Within r²SCAN, Al1 I1 O6 Sr1 in P-31c, no. 163 is found to have a vibrational free energy at 50 K of 77 meV atom⁻¹, a vibrational free energy at 100 K of 76 meV atom⁻¹, a vibrational free energy at 200 K of 68 meV atom⁻¹, a vibrational free energy at 298 K of 54 meV atom⁻¹, a vibrational free energy at 600 K of -23 meV atom⁻¹ and a vibrational free energy at 1000 K of -179 meV atom⁻¹.